Simulation summary

DFT (r2SCAN) predicts that Al22.6Ti14.5O62.9 glass (remark: a learned potential made the glass) has a low-frequency dielectric constant of 15.402.

DFT (r2SCAN) gives amorphous Al46Hf35Si19 oxide (remark: a learned potential made the glass) a low-frequency dielectric constant of 10.390.

DFT (r2SCAN) predicts that amorphous Si79Zr21 oxynitride with 77% N (remark: a learned potential made the glass) has a low-frequency dielectric constant of 10.7.

DFT (r2SCAN) predicts that Si25K8.1P3.7O63.2 glass (remark: a learned potential made the glass) has a low-frequency dielectric constant of 5.192.